Calculated properties

At the dielectric-dependent PBE0 level, amorphous Si0.6La0.4O1.8 on 4H-SiC (remark: a learned potential made the glass) shows a theoretical electronic band gap of the insulating layer of 7.354 eV.